First-principles data

We ran RPBE on the (11-21) face of LaRu3B2 (lanthanum ruthenium boride) in P6/mmm, #191 (remark: on (11−21), next to B, La and Ru, at a higher saddle than the lowest, with the bond at 1.24 Å) and found that its transition-state energy for splitting N2 in RPBE is 0.23 eV.